Calculated properties

- DyH2(111) on a Ge2Sb2Te5(0001) substrate: r2SCAN+rVV10 (remark: this method failed a lab check: work of separation) W_sep 0.92 J m⁻²
- Zn2NpO2(PO4)2 (space group C2/m): r2SCAN average electron effective mass 4.40 m0
- Zr2Fe2Rh2GaAl (space group P-4m2): r2SCAN+SOC anisotropy constant K -0.64 MJ/m³, magnetic anisotropy energy (MAE) -0.24 meV per magnetic atom
- La16FeCu15Sb32 (space group I-42m): r2SCAN+rVV10 maximum on-site magnetic moment 2.98 Bohr magnetons, saturation magnetization 0.00 T, magnitude of the spin polarization at the Fermi level 0.00 %, energy change from FM to the most stable non-FM ordering -5 meV per magnetic atom
- beta-AuSe: r2SCAN bandgap calculated with spin–orbit coupling (SOC) 0.00 eV [observed: band gap 0.6 eV (α, bulk)]
- tetragonal rutile SnO2, oxygen vacancy defect neighboring hydrogen at an interstitial site (v_O–H_i): r2SCAN metastable (3+/2+) defect level above the top of the valence band 1.11 eV
- TaNiSi (space group Pnma), (100) facet, 9.2 Å thick film: PBEsol calculated VBM–CBM gap 0.00 eV
- MnFePt2Ni8 (space group C2/m): PBEsol formation energy from the elements -0.10 eV atom⁻¹